When La2PtAuGa4Al8 in I4/mmm, no. 139 is calculated with GGA-PBEsol, the unit-cell volume (32 atoms) is 603.4 Å³ and the volume per atom is 18.86 Å³.
We ran r2SCAN+rVV10 on CdHg4S3Te2 in R3m and found that its unit-cell volume (hexagonal axes) is 870.7 Å³, its number of atoms in the cell is 30 and its volume per atom is 29.02 Å³.
We ran r2SCAN+rVV10 on NbAsS5 in P-1, no. 2 and found that its unit-cell volume (56 atoms) is 1213 Å³.
When the barium lead hafnium oxide Ba4Pb2HfO8 in I4/mmm, no. 139 is calculated with SevenNet-0 (machine-learned potential), the unit-cell volume is 611.6 Å³ and the number of formula units Z is 2.
We ran r²SCAN on LiAu3Al5 intermetallic in Imm2, no. 44 and found that its unit-cell volume is 326.3 Å³ and its number of formula units Z is 2.
When vacancy-ordered double perovskite cesium hexabromostannate(IV) in Fm-3m, no. 225 is calculated with GGA-PBE, the unit-cell volume (36 atoms) is 1382 Å³.
When the gallium aluminum antimonide GaAlSb2 in Cm, no. 8 is calculated with MACE-MPA-0 (machine-learned potential), the unit-cell volume is 715.6 Å³, the number of formula units Z is 6 and the volume per atom is 29.82 Å³.
We ran r²SCAN on ZrTi2AlIn2 intermetallic in I4/mmm, no. 139 and found that its unit-cell volume is 456.5 Å³ and its number of formula units Z is 4.
When Au3Al intermetallic in I4/mcm, no. 140 is calculated with MACE-MPA-0 (machine-learned potential), the unit-cell volume (Z = 4) is 278.7 Å³ and the volume per atom is 17.42 Å³.
We ran PET-OMat-S (machine-learned potential) on Ag3Au3Sn2 intermetallic in R-3m, no. 166 and found that its unit-cell volume (hexagonal axes) is 477.3 Å³ and its number of atoms in the cell is 24.
When Ga2AlBN4 in P-42m, no. 111 is calculated with GGA-PBEsol, the unit-cell volume is 76.59 Å³ and the number of atoms in the cell is 8.
When In7N3Sb4 in R3, no. 146 is calculated with PET-OMAD-S (machine-learned potential), the unit-cell volume (hexagonal axes, 42 atoms) is 1017 Å³ and the volume per atom is 24.23 Å³.
We ran GGA-PBE on iridium and found that its unit-cell volume (4 atoms) is 58.07 Å³.
When hcp elemental barium in P63/mmc, no. 194 is calculated with r²SCAN, the unit-cell volume (2 atoms) is 132.2 Å³.
We ran rVV10 on the chromium gallium selenide Cr2Ga2Se5 in P-3m1, no. 164 and found that its unit-cell volume (Z = 1) is 211.0 Å³.
When Si4GeSn3 in Cm, no. 8 is calculated with LDA, the unit-cell volume is 390.6 Å³ and the number of formula units Z is 2.
We ran GGA-PBEsol on HfZr2GeO8 in I-4, no. 82 and found that its unit-cell volume is 259.0 Å³ and its number of formula units Z is 2.
We ran rev-vdW-DF2 on Mn2PI in P3m1, no. 156 and found that its unit-cell volume is 92.39 Å³ and its number of atoms in the cell is 4.
We ran r2SCAN+rVV10 on Cs2PbPoSe in P21/m, no. 11 and found that its unit-cell volume is 491.7 Å³ and its number of formula units Z is 2.
We ran SevenNet-0 (machine-learned potential) on the tin germanide SnGe in F-43m, no. 216 and found that its unit-cell volume is 240.0 Å³, its number of formula units Z is 4 and its volume per atom is 30.00 Å³.
When Cu5Si2S7 in C2, no. 5 is calculated with r²SCAN, the unit-cell volume is 488.0 Å³, the number of atoms in the cell is 28 and the volume per atom is 17.43 Å³.
We ran r²SCAN on Ag4Au8In in Pmm2 and found that its unit-cell volume (Z = 1) is 242.1 Å³.
When the magnesium indium chloride MgIn2Cl4 in C2/m, no. 12 is calculated with optPBE-vdW, the unit-cell volume is 385.4 Å³ and the number of formula units Z is 2.
When AgMnSbO4F2 in P-1, no. 2 is calculated with r2SCAN+U+rVV10, the unit-cell volume (Z = 8) is 835.9 Å³ and the volume per atom is 11.61 Å³.